Computed values

Compound & Space group & Theory & Result \\
\hline
SrRuPb$_{2}$O$_{6}$ & R$\bar{3}$ & HISS & volume of the unit cell (hexagonal axes, 30 atoms) 436.1 Å³; volume per atom 14.54 Å³ \\
W$_{4}$CrFePtCu & P$\bar{1}$ & r2SCAN & unit-cell volume 1164 Å³; number of atoms in the cell 80 \\